Computed values

double perovskite Sr2CeIrO6 by r²SCAN -> E_hull 15 meV per atom, cohesion energy 5.81 eV/atom, density of states at the Fermi level 0.16 per eV per atom, band-structure Sommerfeld coefficient γ_band 3.7 mJ/(mol K²), density 7.10 g/cm3, energy of formation including the spin-orbit interaction -2.659 eV/atom
CaRhCu4 (space group F-43m, #216) by r²SCAN -> E_hull 95 meV per atom, cohesion energy 3.93 eV/atom, density of states at the Fermi level 0.39 per eV per atom, band-structure Sommerfeld coefficient γ_band 5.52 mJ/(mol K²), density 7.81 g/cm3
Pd2PtCu5 (space group I4/mmm, #139) by r²SCAN -> E_hull 10 meV per atom, cohesion energy 4.30 eV/atom, density of states at the Fermi level 0.34 per eV per atom, band-structure Sommerfeld coefficient γ_band 6.40 mJ/(mol K²), density 11.68 g/cm3, energy of formation including the spin-orbit interaction -0.125 eV/atom
BaBiSb (space group P3m1, #156) by r²SCAN+rVV10 -> E_hull 89 meV per atom, cohesion energy 3.30 eV/atom, density of states at the Fermi level 0.18 per eV per atom, band-structure Sommerfeld coefficient γ_band 1.26 mJ/(mol K²), density 6.88 g/cm3, energy of formation including the spin-orbit interaction -0.781 eV/atom
Ba6PtIn2 (space group P21/c) by r²SCAN -> E_hull 31 meV per atom, cohesion energy 3.02 eV/atom, density of states at the Fermi level 0.57 per eV per atom, band-structure Sommerfeld coefficient γ_band 12.06 mJ/(mol K²), density 4.83 g/cm3, energy of formation including the spin-orbit interaction -0.488 eV/atom
AgBiSe3 (space group Cmcm, #63) by r²SCAN+rVV10 -> E_hull 104 meV per atom, cohesion energy 2.93 eV/atom, density of states at the Fermi level 0.07 per eV per atom, band-structure Sommerfeld coefficient γ_band 0.80 mJ/(mol K²), density 7.25 g/cm3, energy of formation including the spin-orbit interaction -0.126 eV/atom
Mn5Co3 (space group Cmmm, #65) by r²SCAN -> E_hull 53 meV per atom, cohesion energy 3.95 eV/atom, density of states at the Fermi level 0.25 per eV per atom, band-structure Sommerfeld coefficient γ_band 4.72 mJ/(mol K²), density 7.66 g/cm3
Ti5TaCo6 (space group Cmmm, #65) by r²SCAN -> E_hull 9 meV per atom, cohesion energy 5.34 eV/atom, density of states at the Fermi level 0.67 per eV per atom, band-structure Sommerfeld coefficient γ_band 19.1 mJ/(mol K²), density 7.92 g/cm3, energy of formation including the spin-orbit interaction -0.367 eV/atom
UNpZr2N4 (space group P2/m, #10) by r²SCAN -> E_hull 0.0 meV per atom, cohesion energy 6.84 eV/atom, density of states at the Fermi level 0.42 per eV per atom, band-structure Sommerfeld coefficient γ_band 8.00 mJ/(mol K²), density 11.09 g/cm3, energy of formation including the spin-orbit interaction -1.800 eV/atom
Zr6CO2 (space group P-31m, #162) by r²SCAN -> E_hull 71 meV per atom, cohesion energy 6.79 eV/atom, density of states at the Fermi level 0.82 per eV per atom, band-structure Sommerfeld coefficient γ_band 17.46 mJ/(mol K²), density 6.71 g/cm3
Ti6FeIr (space group I4/mmm) by r²SCAN -> E_hull 61 meV per atom, cohesion energy 5.29 eV/atom, density of states at the Fermi level 1.13 per eV per atom, band-structure Sommerfeld coefficient γ_band 21.28 mJ/(mol K²), density 7.10 g/cm3, energy of formation including the spin-orbit interaction -0.303 eV/atom
Sc5RhPd4 (space group P4/mmm, #123) by r²SCAN -> E_hull 3 meV per atom, cohesion energy 5.14 eV/atom, density of states at the Fermi level 0.56 per eV per atom, band-structure Sommerfeld coefficient γ_band 13.2 mJ/(mol K²), density 7.11 g/cm3